When In₂Mg₃K (Immm, no. 71) is calculated with r²SCAN, the reflectivity for light of wavelength 450 nm is 66 %, the reflectivity for light of wavelength 550 nm is 63 %, the reflectivity for light of wavelength 633 nm is 57 % and the reflectivity for light of wavelength 650 nm is 56 %. When TaTi₂Ge₂ (P4/mbm, no. 127) is calculated with r²SCAN, the reflectivity for light of wavelength 450 nm is 47 %, the reflectivity for light of wavelength 550 nm is 50 %, the reflectivity for light of wavelength 633 nm is 49 % and the reflectivity for light of wavelength 650 nm is 50 %. When GaIn₃Zn₄Ca₂ (P-4m2, no. 115) is calculated with r²SCAN, the reflectivity for light of wavelength 450 nm is 55 %, the reflectivity for light of wavelength 550 nm is 61 %, the reflectivity for light of wavelength 633 nm is 59 % and the reflectivity for light of wavelength 650 nm is 59 %. We ran r²SCAN on Sn₃ZnIr₄Sr₂ (P-4m2, no. 115) and found that its reflectivity for light of wavelength 450 nm is 52 %, its reflectivity for light of wavelength 550 nm is 55 %, its reflectivity for light of wavelength 633 nm is 57 % and its reflectivity for light of wavelength 650 nm is 57 %. We ran r²SCAN on Sn₃PdIr₂Sc₃ (P-62m, no. 189) and found that its reflectivity for light of wavelength 450 nm is 47 %, its reflectivity for light of wavelength 550 nm is 47 %, its reflectivity for light of wavelength 633 nm is 48 % and its reflectivity for light of wavelength 650 nm is 49 %. When Ga₃IrSc₂ (P6₃/mmc, no. 194) is calculated with r²SCAN, the reflectivity for light of wavelength 450 nm is 46 %, the reflectivity for light of wavelength 550 nm is 53 %, the reflectivity for light of wavelength 633 nm is 50 % and the reflectivity for light of wavelength 650 nm is 51 %. When W₂Nb₃Ta₂ (C2/m, no. 12) is calculated with r²SCAN, the reflectivity for light of wavelength 450 nm is 53 %, the reflectivity for light of wavelength 550 nm is 54 %, the reflectivity for light of wavelength 633 nm is 56 % and the reflectivity for light of wavelength 650 nm is 56 %. We ran r²SCAN on CoNiAs (Pnma) and found that its reflectivity for light of wavelength 450 nm is 46 %, its reflectivity for light of wavelength 550 nm is 55 %, its reflectivity for light of wavelength 633 nm is 55 % and its reflectivity for light of wavelength 650 nm is 55 %. We ran r²SCAN on RuNiFeV (Pmmm, no. 47) and found that its reflectivity for light of wavelength 450 nm is 66 %, its reflectivity for light of wavelength 550 nm is 67 %, its reflectivity for light of wavelength 633 nm is 65 % and its reflectivity for light of wavelength 650 nm is 65 %. When Sn₂Sc (Cmmm, no. 65) is calculated with r²SCAN, the reflectivity for light of wavelength 450 nm is 58 %, the reflectivity for light of wavelength 550 nm is 60 %, the reflectivity for light of wavelength 633 nm is 59 % and the reflectivity for light of wavelength 650 nm is 60 %. When Hf₃CN₂ (P-3m1, no. 164) is calculated with r²SCAN, the reflectivity for light of wavelength 450 nm is 16 %, the reflectivity for light of wavelength 550 nm is 68 %, the reflectivity for light of wavelength 633 nm is 88 % and the reflectivity for light of wavelength 650 nm is 90 %. When AlRhPt₂ (Cmmm, no. 65) is calculated with r²SCAN, the reflectivity for light of wavelength 450 nm is 58 %, the reflectivity for light of wavelength 550 nm is 62 %, the reflectivity for light of wavelength 633 nm is 62 % and the reflectivity for light of wavelength 650 nm is 62 %. We ran r²SCAN on Ba2AgZn3Al4 (P-4m2) and found that its reflectivity for light of wavelength 450 nm is 52 %, its reflectivity for light of wavelength 550 nm is 55 %, its reflectivity for light of wavelength 633 nm is 54 % and its reflectivity for light of wavelength 650 nm is 54 %. We ran r²SCAN on MgMnZn4 (F-43m) and found that its reflectivity for light of wavelength 450 nm is 64 %, its reflectivity for light of wavelength 550 nm is 65 %, its reflectivity for light of wavelength 633 nm is 65 % and its reflectivity for light of wavelength 650 nm is 65 %. When Ga₃AgPd (C2/m, no. 12) is calculated with r²SCAN, the reflectivity for light of wavelength 450 nm is 65 %, the reflectivity for light of wavelength 550 nm is 66 %, the reflectivity for light of wavelength 633 nm is 69 % and the reflectivity for light of wavelength 650 nm is 69 %. When InZnAgZr (Pmmm, no. 47) is calculated with r²SCAN, the reflectivity for light of wavelength 450 nm is 45 %, the reflectivity for light of wavelength 550 nm is 43 %, the reflectivity for light of wavelength 633 nm is 41 % and the reflectivity for light of wavelength 650 nm is 41 %.